Simulation summary

Calculations on BiAgOSe [P4/nmm] with PBEsol, harmonic yield a ratio of the lowest phonon gap's upper edge to its lower by PBEsol (1 if there is no gap) of 1.37, a zero-point energy by PBEsol of 29.5 meV per atom and a vibrational entropy at 298 K by PBEsol of 155.6 J/(mol K).